Compound	Symmetry	Method	Result
Li3POSe3	Cm	hybrid DFT (HSE06)	unit cell volume (16 atoms) 311.8 Å³; volume per atom 19.49 Å³
Ca3Ag	Pm-3m	vdW-DF3-opt1	unit cell volume 119.4 Å³; number of atoms in the cell 4
MgZnMo2N4	P-3m1	DFT (r2SCAN)	cell volume 79.03 Å³; number of atoms in the cell 8
FePdNi2	#25	MACE-MPA-0 (machine-learned potential)	unit cell volume 99.60 Å³; number of atoms in the cell 8
CaHf8S16	P-3m1	r2SCAN+rVV10	unit cell volume (25 atoms) 570.8 Å³
ZnRh2NiC	#123	MACE-MPA-0 (machine-learned potential)	unit cell volume (5 atoms) 60.58 Å³; volume per atom 12.12 Å³
MoSe3	#14	PET-MAD-S 1.6 (machine-learned potential)	unit-cell volume 724.0 Å³; number of formula units Z 8
simple cubic Ge	#221	DFT (PBEsol)	unit cell volume (1 atom) 18.92 Å³